| formula | symmetry | method | other spins edge below the valence band top [eV] | other spins edge above the conduction band bottom [eV] |
|---|---|---|---|---|
| Sr3NiRhO6 | R-3c | r²SCAN+U | 0.26 | 2.37 |
| Co(AsF3)2(AsF6)2 | P21/c | r²SCAN+U+rVV10 | 0.45 | 0.89 |
| AcK₂Se₄U | P2/m | r²SCAN+rVV10 | 2.37 | 0.29 |
| Li₄NpTe₈Y₃ | R-3m | r²SCAN+rVV10 | 0.57 | 0.13 |
| Tl2MoOF5 | I4mm | r²SCAN+U+rVV10 | 1.09 | 0.60 |
| Cu₂Li₂PuS₄ | C2/m | r2SCAN meta-GGA | 0.07 | 1.47 |
| CrF₆In | R-3 | r²SCAN+U | 2.25 | 0.75 |
| Rb2LiNpCl6 | C2/m | r²SCAN+U | 2.25 | 0.77 |
| CrNbO₄ (chromium orthoniobate) | I-4m2 | r²SCAN+U | 1.51 | 0.02 |
| Rb3La3US8 | R-3m | r²SCAN+rVV10 | 1.70 | 0.75 |
| AgBaCe₂S₅ | I4/mcm | r2SCAN meta-GGA | 0.18 | 0.63 |
| CrO₃Zn | C2/c | r²SCAN+U | 1.24 | 1.83 |
| Cs2GaNpBr6 | C2/m | r²SCAN+U | 0.64 | 0.69 |
| Cl₇PoTi₃ | P3m1 | r²SCAN+U+rVV10 | 0.60 | 0.54 |
| MnO₆PdY₂ | P2₁/c | r²SCAN+U | 1.17 | 0.29 |
| C₈H₁₂Cl₆N₄O₂Re | P2₁/c | r²SCAN+rVV10 | 1.25 | 0.03 |